Computed values

According to LDA+SOC, Nb3V2Zn (Cmmm) has a calculated band-gap energy of 0.0 eV. At the DFT-r2SCAN level, ScAgGa2 (Pnma) shows an imaginary part of the dielectric constant due to interband transitions at 3 eV of 17 and an imaginary part of the dielectric constant due to interband transitions at 5 eV of 8.4. At the the study of adsorption in HSE06+D4 (starting from r2SCAN's structures) level, the (0001) surface of rhombohedral Sc2N (R-3m, #166) shows an energy of adsorption of oxygen from D4-corrected HSE06 of -3.93 eV. According to PET-MAD-S 1.6 (machine-learned potential), the (10-11) surface of hexagonal ScCo6Ge6 (P6/mmm, #191) (3.8 Å film) has a surface energy per unit area of 1.5 J/m^2. According to r2SCAN+rVV10 and r2SCAN, CsSmGeS4 (P212121) has an elastic stiffness constant C11 of 51.9 GPa, an elastic stiffness constant C12 of 14.9 GPa, an elastic stiffness constant C13 of 10.4 GPa, an elastic stiffness constant C22 of 67.1 GPa, an elastic stiffness constant C23 of 10.7 GPa and an elastic stiffness constant C33 of 47.0 GPa. According to DFT-r2SCAN, tetragonal ScNi9Al2 (P4/mmm, #123) has a plasma frequency of 3.22 eV, a root mean square (RMS) electron velocity on the Fermi surface of 2.79 ×10⁵ m/s, a λ × ρ0 of 16.0 ×10⁻¹⁶ Ω m², a smallest principal plasma frequency of 2.80 eV, a maximum plasma frequency of 3.42 eV and a best-axis ρλ of 14.1 ×10⁻¹⁶ Ω m². At the DFT-r2SCAN level, orthorhombic Pr3Zn11 (Immm, #71) (remark: metallic, and in good metals electrons carry most of the heat) shows an electronic part of the thermal conductivity at room temperature derived from the electrical resistivity via the W–F law of 11 W/(m K), a Pugh ratio (K/G) of 2.06, a longitudinal elastic wave velocity (vl) of 4.17 km s⁻¹, a transverse sound velocity of 2.26 km s⁻¹, a mean sound velocity vm of 2.52 km s⁻¹, a θD of 283 K and a minimum lattice thermal conductivity of 0.69 W/(m K). According to r2SCAN+rVV10, triclinic C15H30O4 (P1, #1) has an elastic stiffness constant C24 of 4.0 GPa, an elastic stiffness constant C25 of 2.8 GPa, an elastic stiffness constant C26 of 0.1 GPa, an elastic stiffness constant C34 of 2.2 GPa, an elastic stiffness constant C35 of -2.2 GPa and an elastic stiffness constant C36 of 4.3 GPa. At the r2SCAN+rVV10 level, Mg2Si(111) on PbSe(111) shows an interface separation energy of 0.86 J/m^2 and a minimum interfacial distance of 2.64 Å. According to r2SCAN with HSE06 band edges, Li on Cd's site in CdZn4Se5 (R3m) (in the growth that favours it most) (remark: further charges may be stable) has an E_form at the VBM (q = 0) of 0.49 eV and an E_form at the VBM (q = -1) of 0.77 eV. According to DFT-r2SCAN, thiospinel CuV2S4 has a volume of 17 Å3/atom. At the DFT-r2SCAN level, tetragonal WFe14Al (P4/mmm, #123) shows a NN Fe–Fe separation of 2.48 Å, a minimum Fe–Al interatomic distance of 2.52 Å and a minimum W–Fe interatomic distance of 2.52 Å. At the DFT-r2SCAN level, amorphous nickel-hafnium-zirconium (55 at.% Ni, 25 at.% Hf and 20 at.% Zr) (remark: a learned potential made the glass) shows a mass density of 10.144 g/cc and an energy of formation ΔEf of -0.353 eV/atom. According to DFT-r2SCAN, SrPdSn2 (Cmcm) has a reflectance at 450 nm of 48 %, a reflectance at 550 nm of 45 %, a reflectance at 633 nm of 44 % and a reflectance at 650 nm of 44 %. At the DFT-r2SCAN level, RbVO2(IO3)2 (P-1) shows a K0 of 25 GPa. At the DFT-r2SCAN level, the Ca5Ge3–Si(110) interface shows an interfacial energy γ of 0.523 J/m^2. At the G₀W₀@r2SCAN level, cubic Cs3In5Cl12 (Im-3m, #229) (start: r²SCAN) shows a quasiparticle renormalization factor Z at EF from G₀W₀ on top of r²SCAN of 0.63, a quasiparticle band narrowing at the Fermi energy (G₀W₀ on top of r²SCAN) of -6 % and an occupied quasiparticle bandwidth from one-shot GW on r2SCAN of 3.84 eV. According to MACE-MPA-0+D3(BJ) (machine-learned potential), phosphorus replacing selenium (site 6 of 7) in monoclinic Sn3GeSSe7 (Cm, #8) (1 in 21) has a substitutional energy of 1.5 eV. At the r2SCAN+SOC level, NiAs-type niobium monosulfide (P6_3/mmc, #194) shows a D(E) averaged from about 0.2 eV below to about 0.2 eV above EF of 0.629 states/eV per atom. According to DFT-r2SCAN, Si in dilute solid solution in monoclinic Y5Ru2 (C2/c, #15) (remark: it replaces Ru) has an enthalpy of dissolution per solute atom at saturation of 0.49 eV and a solute misfit volume of 5.7 Å³ per solute atom. According to r2SCAN+rVV10, tetragonal MoSb (P4/nmm, #129) has a NN Mo–Mo separation of 2.66 Å and a minimum Mo–Sb interatomic distance of 2.90 Å. At the r2SCAN+rVV10 level, amorphous As50Ga17Te33 (remark: a learned potential made the glass; this method failed its lab check; its conductivities tend to be low) shows an Allen-Feldman thermal conductivity at room temperature of 0.152 W/(m K) and a thermal diffusivity D at room temperature of 0.112 mm²/s. According to r2SCAN+rVV10 with HSE06 band edges, the CuGaSe2(110)/MoO3(100) heterojunction has a band offset VBM(film) − VBM(substrate) of 2.47 eV and a band offset CBM(film) − CBM(substrate) of 0.63 eV. At the r2SCAN+rVV10 level, monolayer MoTe2 on Ir(110) shows a work per unit area to rigidly separate the interface of 1.76 J/m^2, an interfacial spacing of 2.37 Å and a contact work function of 4.97 eV.